Simulation summary

Rh(111) (Fm3̄m)/CaMg₂Bi₂(0001) (P3̄m1) interface
functional: r²SCAN+rVV10
remark: this method failed a lab check: work of separation
work per unit area to separate the interface into two free surfaces: 2.27 J/m²